Computed values

r2SCAN meta-GGA run on PrFe2Si2 (I4/mmm) finished: colour CIELAB (L*) = 71, colour CIELAB (a*) = 1, colour CIELAB (b*) = 2, colour CIELAB (C*) = 2
r2SCAN+rVV10 run on Co₂Si(001) [Pnma]/Rh(111) [Fm3̄m] junction finished: work of separation = 4.64 J/m², shortest distance across = 2.35 Å, contact potential = -0.496 eV